DFT results

At the r2SCAN level, Ir2 Ni1 Pt2 (R-3m) shows a conventional cell volume (hexagonal axes) of 211.9 Å³ and a number of formula units Z of 3.

According to r2SCAN, Cd1 P4 Sc4 Se1 (R3m) has a volume of the unit cell (hexagonal axes, 30 atoms) of 795.2 Å³.

According to PBE0, CaSiF6 (R-3) has a unit cell volume (hexagonal axes) of 363.4 Å³ and a number of atoms in the cell of 24.

According to r²SCAN+rVV10, La5AgTe4 (Immm) has a volume of the unit cell (20 atoms) of 665.0 Å³.

At the r2SCAN level, F9 Na2 Np1 Rb3 (P-3m1) shows a cell volume V of 268.8 Å³ and a number of formula units Z of 1.

According to r2SCAN, Al1 Ge1 Sr1 (P-6m2) has a volume of the conventional unit cell (3 atoms) of 76.44 Å³.

At the HSE06+D3 level, Al2ClBr5 (Pm) shows a unit cell volume of 299.0 Å³, a number of atoms in the cell of 8 and a volume per atom of 37.37 Å³.

According to PBEsol, Cd1 Mg1 S1 Se1 (P3m1) has a unit cell volume (4 atoms) of 101.2 Å³.

At the PET-OMAD-S (machine-learned potential) level, Mo2 Os1 Te4 (P-1) shows a unit-cell volume (14 atoms) of 343.9 Å³ and a volume per atom of 24.56 Å³.

According to PBEsol, lithium niobite (R3m) has a volume of the unit cell (hexagonal axes) of 114.1 Å³ and a number of atoms in the cell of 12.

According to r2SCAN, P3 Sc1 Zn3 (R3m) has a volume of the unit cell (hexagonal axes) of 382.0 Å³ and a number of atoms in the cell of 21.

At the r²SCAN+U level, CsMnO2 (P41212) shows a volume of the conventional unit cell (Z = 4) of 307.7 Å³.